First-principles data

r2SCAN+rVV10 gives TaSb3O7 (P1) a total spin moment of 0.00 μB per formula unit.
r2SCAN gives Mn$_2$Ru(CN)$_6$ (P$\bar{3}$1m) a total spin moment of 0.00 μB per formula unit.
PBEsol gives Th$_2$O$_2$S (P$\bar{3}$m1) a total spin moment of 0.00 μB per formula unit.
r2SCAN gives Cs2KCrBrCl5 (I4mm) (remark: another spin order may be lower) a total spin moment of 3.0 μB per formula unit.
r2SCAN gives BaGa$_3$Al (I$\bar{4}$m2) a total spin moment of 0.00 μB per formula unit.
HISS predicts that SrMnSnSb (Cmcm) (remark: another spin order may be lower) has a total spin moment of 4.66 μB per formula unit.
r2SCAN+rVV10 predicts that TiRuSi (Pnma) has a total spin moment of 0.00 μB per formula unit.
r2SCAN gives RhBO3 (R-3c) a total spin moment of 0.00 μB per formula unit.
MN12-SX gives Na$_2$LiFeH$_6$ (Fm$\bar{3}$m) (remark: another spin order may be lower) a total spin moment of 1.0 μB per formula unit.
r2SCAN+rVV10 predicts that KNbO3 (Amm2) has a total spin moment of 0.00 μB per formula unit.
r2SCAN gives LaSc2N3 (P1) a total spin moment of 0.00 μB per formula unit.
HSE06+D3 gives Be2PoTe (Pna21) a total spin moment of 0.00 μB per formula unit.
r2SCAN gives SnTaS$_3$ (Pnma) a total spin moment of 0.00 μB per formula unit.
r2SCAN gives Cs2KYH6 (P4/mmm) a total spin moment of 0.00 μB per formula unit.
TM gives Zr$_6$Cr$_3$Ir$_2$Au (Cmmm) (remark: another spin order may be lower) a total spin moment of 2.81 μB per formula unit.
r2SCAN predicts that Sc$_2$MgHg (Fm$\bar{3}$m) has a total spin moment of 0.00 μB per formula unit.